Crystal & Symmetry & Functional & Result \\
\hline
Ga1 Na1 Se2 & P$\bar{3}$m1, #164 & BEEF-vdW & unit cell volume (Z = 1) 90.28 Å³ \\
VZrTa2Ge2 & I4mm & PET-MAD-S 1.6 (machine-learned potential) & unit-cell volume (Z = 2) 208.5 Å³; volume per atom 17.38 Å³ \\
1T-RhTe2 & P-3m1 & r²SCAN+rVV10 & cell volume V 71.97 Å³; number of atoms in the cell 3; volume per atom 23.99 Å³ \\
Mo2 Nb1 W1 & P2/m, #10 & SevenNet-l3i5 (machine-learned potential) & unit-cell volume (4 atoms) 66.01 Å³ \\
Cu1 Ti3 & Immm, #71 & PET-OMat-S (machine-learned potential) & conventional cell volume 126.3 Å³; number of formula units Z 2 \\
Al6 Co1 Ni1 Rh4 & C2/m, #12 & DFT (PBEsol) & unit-cell volume 303.7 Å³; number of formula units Z 2; volume per atom 12.65 Å³ \\
Al4 Co2 Cs3 F21 & C222$_1$, #20 & r²SCAN+rVV10 & unit cell volume 1693 Å³; number of atoms in the cell 120 \\
Mo1 Ru7 & P$\bar{6}$m2, #187 & DFT (PBEsol) & conventional cell volume 108.6 Å³; number of atoms in the cell 8 \\